When conduction electrons in rhombohedral SnTe is calculated with HSE06 + spin-orbit coupling, the Seebeck coefficient at 900 K and a carrier concentration of 1e+20 cm⁻³ is -224 μV K⁻¹ and the Seebeck coefficient at 900 K and a carrier concentration of 1e+21 cm⁻³ is -140 μV K⁻¹. We ran HSE06 + spin-orbit coupling on positive charge carriers (holes) in orthorhombic Li4CaB2O6 [Pnnm, orthorhombic] (remark: The holes are so heavy that they may hop rather than move in bands, which the calculation assumes) and found that its Seebeck coefficient at 900 K and a carrier concentration of 1e+18 cm⁻³ is 920 μV K⁻¹, its Seebeck coefficient at 900 K and a carrier concentration of 1e+19 cm⁻³ is 722 μV K⁻¹, its Seebeck coefficient at 900 K and a carrier concentration of 1e+20 cm⁻³ is 523 μV K⁻¹ and its Seebeck coefficient at 900 K and a carrier concentration of 1e+21 cm⁻³ is 324 μV K⁻¹. When conduction electrons in orthorhombic ZrAs2 [Pnma, orthorhombic] is calculated with HSE06 + spin-orbit coupling, the Seebeck coefficient at 900 K and a carrier concentration of 1e+18 cm⁻³ is -7 μV K⁻¹, the Seebeck coefficient at 900 K and a carrier concentration of 1e+19 cm⁻³ is -7 μV K⁻¹, the Seebeck coefficient at 900 K and a carrier concentration of 1e+20 cm⁻³ is -12 μV K⁻¹ and the Seebeck coefficient at 900 K and a carrier concentration of 1e+21 cm⁻³ is -37 μV K⁻¹. We ran HSE06 + spin-orbit coupling on positive charge carriers (holes) in NaTl-type InNa and found that its Seebeck coefficient at 900 K and a carrier concentration of 1e+18 cm⁻³ is -34 μV K⁻¹, its Seebeck coefficient at 900 K and a carrier concentration of 1e+19 cm⁻³ is -34 μV K⁻¹, its Seebeck coefficient at 900 K and a carrier concentration of 1e+20 cm⁻³ is -31 μV K⁻¹ and its Seebeck coefficient at 900 K and a carrier concentration of 1e+21 cm⁻³ is 9 μV K⁻¹. We ran r²SCAN + spin-orbit coupling on positive charge carriers (holes) in cubic Al4Sb3As [P-43m, cubic] (remark: The undoped crystal's own electrons and holes change the coefficient by 10 μV/K or more up to 10¹⁸ per cm³ at 900 K, and the second set's often at heavier doping and lower temperature too. Those values hang on the gap, and on giving electrons and holes the same relaxation time. r2SCAN usually makes a gap too narrow. HSE06 gives these bands a gap of 1.23 eV) and found that its Seebeck coefficient at 900 K and a carrier concentration of 1e+18 cm⁻³ is 599 μV K⁻¹, its Seebeck coefficient at 900 K and a carrier concentration of 1e+19 cm⁻³ is 417 μV K⁻¹, its Seebeck coefficient at 900 K and a carrier concentration of 1e+20 cm⁻³ is 231 μV K⁻¹ and its Seebeck coefficient at 900 K and a carrier concentration of 1e+21 cm⁻³ is 99 μV K⁻¹. When positive charge carriers (holes) in β-YF3 is calculated with HSE06 + spin-orbit coupling (remark: The holes are so heavy that they may hop rather than move in bands, which the calculation assumes), the Seebeck coefficient at 900 K and a carrier concentration of 1e+18 cm⁻³ is 922 μV K⁻¹, the Seebeck coefficient at 900 K and a carrier concentration of 1e+19 cm⁻³ is 723 μV K⁻¹, the Seebeck coefficient at 900 K and a carrier concentration of 1e+20 cm⁻³ is 525 μV K⁻¹ and the Seebeck coefficient at 900 K and a carrier concentration of 1e+21 cm⁻³ is 327 μV K⁻¹. When positive charge carriers (holes) in orthorhombic Nb2CaO4 [Pbcm, orthorhombic] is calculated with r²SCAN + spin-orbit coupling, the Seebeck coefficient at 900 K and a carrier concentration of 1e+18 cm⁻³ is 598 μV K⁻¹, the Seebeck coefficient at 900 K and a carrier concentration of 1e+19 cm⁻³ is 401 μV K⁻¹, the Seebeck coefficient at 900 K and a carrier concentration of 1e+20 cm⁻³ is 212 μV K⁻¹ and the Seebeck coefficient at 900 K and a carrier concentration of 1e+21 cm⁻³ is 80 μV K⁻¹. We ran r²SCAN + spin-orbit coupling on positive charge carriers (holes) in cubic BiRbCs2F6 [Fm-3m, cubic] and found that its Seebeck coefficient at 900 K and a carrier concentration of 1e+18 cm⁻³ is 768 μV K⁻¹, its Seebeck coefficient at 900 K and a carrier concentration of 1e+19 cm⁻³ is 569 μV K⁻¹, its Seebeck coefficient at 900 K and a carrier concentration of 1e+20 cm⁻³ is 370 μV K⁻¹ and its Seebeck coefficient at 900 K and a carrier concentration of 1e+21 cm⁻³ is 167 μV K⁻¹. We ran r²SCAN + spin-orbit coupling on conduction electrons in rhombohedral Bi2TeSe2 [R3m, rhombohedral] (remark: The undoped crystal's own electrons and holes change the coefficient by 10 μV/K or more up to 10¹⁸ per cm³ at 300 K, up to 10¹⁹ at 600 K and up to 10²⁰ at 900 K, and the second set's often at heavier doping and lower temperature too. Those values hang on the gap, and on giving electrons and holes the same relaxation time. r2SCAN usually makes a gap too narrow. HSE06 gives these bands a gap of 0.05 eV) and found that its Seebeck coefficient at 900 K and a carrier concentration of 1e+19 cm⁻³ is -49 μV K⁻¹ and its Seebeck coefficient at 900 K and a carrier concentration of 1e+20 cm⁻³ is -123 μV K⁻¹. When conduction electrons in orthorhombic Mg7Ba6H26 [Immm, orthorhombic] is calculated with r²SCAN + spin-orbit coupling, the Seebeck coefficient at 900 K and a carrier concentration of 1e+18 cm⁻³ is -666 μV K⁻¹, the Seebeck coefficient at 900 K and a carrier concentration of 1e+19 cm⁻³ is -468 μV K⁻¹, the Seebeck coefficient at 900 K and a carrier concentration of 1e+20 cm⁻³ is -270 μV K⁻¹ and the Seebeck coefficient at 900 K and a carrier concentration of 1e+21 cm⁻³ is -82 μV K⁻¹. When electrons in AgVF6 [P42/mcm] is calculated with HSE06 + spin-orbit coupling (remark: The electrons are so heavy that they may hop rather than move in bands, which the calculation assumes), the Seebeck coefficient at 900 K and a carrier concentration of 1e+18 cm⁻³ is -921 μV K⁻¹, the Seebeck coefficient at 900 K and a carrier concentration of 1e+19 cm⁻³ is -723 μV K⁻¹, the Seebeck coefficient at 900 K and a carrier concentration of 1e+20 cm⁻³ is -524 μV K⁻¹ and the Seebeck coefficient at 900 K and a carrier concentration of 1e+21 cm⁻³ is -325 μV K⁻¹. We ran r²SCAN + spin-orbit coupling on conduction electrons in monoclinic Sc2BaSi3O10 [P21/m, monoclinic] (remark: The electrons are so heavy that they may hop rather than move in bands, which the calculation assumes) and found that its Seebeck coefficient at 900 K and a carrier concentration of 1e+18 cm⁻³ is -873 μV K⁻¹, its Seebeck coefficient at 900 K and a carrier concentration of 1e+19 cm⁻³ is -674 μV K⁻¹, its Seebeck coefficient at 900 K and a carrier concentration of 1e+20 cm⁻³ is -476 μV K⁻¹ and its Seebeck coefficient at 900 K and a carrier concentration of 1e+21 cm⁻³ is -276 μV K⁻¹.